Calculations on Ga<sub>2</sub>InSeTe<sub>2</sub> (Cm) with rev-vdW-DF2 yield a formation energy per atom of -0.36 eV atom⁻¹.
Calculations on the (1 0 0) Ge<sub>2</sub>O<sub>6</sub>Ti surface (C2/c) (outermost layer a half-occupied layer of O, subsurface Ge, a half-occupied layer of O and O, from the bulk band edges) with r²SCAN yield a valence band maximum below the vacuum level of 8.34 eV.
Calculations on the (11-20) CuGaSn surface (R-3m) (t<sub>film</sub> = 10.7 Å) with HISS yield a calculated VBM–CBM gap of 0.00 eV.
Calculations on In<sub>3</sub>Ru (P4<sub>2</sub>/mnm) (uniaxial strain ∥ [100]: -0.8%) with r²SCAN yield a strain energy E<sub>s</sub> of 0.581 meV atom⁻¹ and a stress along the uniaxial loading direction (positive for tension) of -0.975 GPa.
Calculations on the crystalline VWC<sub>2</sub>–a-HfO<sub>2</sub> interface, with 4.5 interfacial O atoms per nm² with r²SCAN (remark: a learned potential made the glass; this method failed its lab check) yield an effective workfunction Φ<sub>eff</sub> of 4.180 eV.
With r2SCAN + spin-orbit coupling, we obtain for FO<sub>4</sub>OsRb (C2/m) a band gap E<sub>g</sub> including spin-orbit coupling (r2SCAN) of 2.93 eV.
Calculations on free carriers (electrons) in IrSbSe<sub>4</sub> (C2/m) with r2SCAN + spin-orbit coupling (remark: The undoped crystal's own electrons and holes change the coefficient by 10 μV/K or more up to 10¹⁸ per cm³ at 600 K and up to 10¹⁹ at 900 K, and the second set's often at heavier doping and lower temperature too. Those values, of which some even have their sign reversed, hang on the gap, and on giving electrons and holes the same relaxation time. r2SCAN usually makes a gap too narrow. HSE06 gives these bands a gap of 0.95 eV) yield a S at carrier concentration 1e+18 cm⁻³ and T = 900 K of 26 μV K⁻¹, a S at carrier concentration 1e+19 cm⁻³ and T = 900 K of -252 μV K⁻¹, a S at carrier concentration 1e+20 cm⁻³ and T = 900 K of -358 μV K⁻¹ and a S at carrier concentration 1e+21 cm⁻³ and T = 900 K of -175 μV K⁻¹.
Calculations on GaZn<sub>2</sub>Zr<sub>3</sub> (Cmmm) with r²SCAN yield a per-atom electron population of the occupied Zr(4d) states of 3.4, a mean energy of the filled zirconium 4d states measured from the Fermi level of -1.75 eV, a per-atom electron population of the occupied Zn(3d) states of 9.9, a mean energy of the filled zinc 3d states measured from the Fermi level of -7.30 eV, a per-atom electron population of the occupied Ga(4s) states of 1.2 and a mean energy of the filled gallium 4s states measured from the Fermi level of -6.78 eV.
With r²SCAN, we obtain for AsCeORu (P4/nmm) a zz component of the Ru electric-field-gradient tensor in its principal axis system of 5.30 ×10²¹ V/m², an asymmetry parameter of the electric field gradient at Ru of 0.00, a magnitude of e²qQ/h at the Ru site of 59.0 MHz, a frequency of the uppermost Ru NQR line of 17.7 MHz, a zz component of the As electric-field-gradient tensor in its principal axis system of -4.41 ×10²¹ V/m² and an asymmetry parameter of the electric field gradient at As of 0.00.
With r²SCAN, we obtain for P<sub>4</sub>PdPt (P2<sub>1</sub>/c) a net spin moment of 0.00 μ_B/atom.
Calculations on the neutral V<sub>Al</sub> defect (8-fold site) in Al<sub>3</sub>NiPt<sub>4</sub>Y<sub>2</sub> (P-4m2) (supercell size: 30 atoms) with r²SCAN yield an electronic DOS in a window of about ±0.4 eV centered on the Fermi energy of 0.526 states/eV per atom.
Calculations on Ba3CeSe7 (Imm2) (temperature: 300, bands: hse06, doping: 19) with r2SCAN's bands fitted to HSE06's (with spin-orbit coupling) yield a bandgap of the input band structure (HSE06 with spin-orbit coupling, negative if the bands overlap) of 1.58 eV.
With r2SCAN+rVV10, we obtain for CaO (100) (Fm-3m)/CdAs<sub>2</sub> (100) (I4<sub>1</sub>22) a work of interfacial separation of 0.54 J/m^2, a shortest nearest-neighbour distance across the interface of 2.25 Å and an interface dipole of -1.97 eV.
Calculations on Au<sub>3</sub>Ba<sub>2</sub>MgZn<sub>4</sub> (P-4m2) with r²SCAN (remark: metallic, and in good metals electrons carry most of the heat) yield a Pugh's ratio B/G of 3.46, a speed of longitudinal sound waves of 3.05 km s⁻¹, a transverse sound velocity of 1.39 km s⁻¹, a mean sound velocity v<sub>m</sub> of 1.57 km s⁻¹, a Debye temperature θ<sub>D</sub> of 164 K and a minimum lattice contribution to the thermal conductivity of 0.40 W m⁻¹ K⁻¹.
Calculations on Br<sub>6</sub>HgK<sub>2</sub>Zn (R3) with r2SCAN+rVV10 yield a m<sub>h</sub> (∥ ab) of 3.2 m₀ and a c-axis hole effective mass of 9.9 m₀.
With r2SCAN with HSE06's shift, we obtain for a-AlSiON (22.4 at.% Al, 17.6 at.% Si, 42.6 at.% O and 17.4 at.% N) (remark: a learned potential made the glass) a calculated band gap energy by the Tauc method of 5.31 eV and a n(633 nm) of 1.748.